Calculated properties

r2SCAN predicts that Li2CuSn2 in I41/amd has a formation energy of -0.3 eV/atom.
r2SCAN+rVV10 predicts that Cd₅Se₄S in P3m1, #156 has a formation energy of -0.7 eV/atom.
r2SCAN predicts that RhCuZn₂ in P4/mmm, #123 has a formation energy of -0.4 eV/atom.
r2SCAN+U predicts that CaMg₆MnO₈ in P4/mmm, #123 has a formation energy of -2.9 eV/atom.
r2SCAN predicts that Mg₃Au₂Zn₃ in Cmcm, #63 has a formation energy of -0.3 eV/atom.
r2SCAN+D4 gives Ga₄SnSe₇ in Pc, #7 a formation energy of -0.7 eV/atom.
r2SCAN gives Ca₂CuZn₄Ga₃ in P-4m2, #115 a formation energy of -0.3 eV/atom.
optB88-vdW predicts that Hf₃Se₄Te₂ in C2/m, #12 has a formation energy of -1.2 eV/atom.